1. Ga2Ti5O3 (P3m1): DFT (r2SCAN) volume of the unit cell (Z = 1) 131.4 Å³